First-principles data

compound  symmetry  theory  result
C18H8N2  P21/c  r2SCAN+rVV10  electron effective mass at 29° from [101] 3.6 m_e; electron effective mass at 20° from [10$\bar{1}$] 5.2 m_e; electron effective mass along [010] 9.4 m_e
In$_4$Sb$_2$S$_9$  #165  DFT (r2SCAN)  m$_e$* (∥ ab) 0.72 m_e; electron effective mass m$_e$* along the c direction 0.70 m_e
Al$_2$CaSiO$_6$  #1  DFT (r2SCAN)  conduction-band effective mass at 10° from the c axis 0.43 m_e; electron effective mass m$_e$* (9° off the b-axis) 0.47 m_e; m$_e$* (13° from a*) 0.49 m_e
C$_{13}$H$_9$NO$_2$  #4  r2SCAN+rVV10  electron effective mass along [010] 3.8 m_e; m$_e$* (3° from a*) 14 m_e; conduction-band effective mass at 3° from the c axis 45 m_e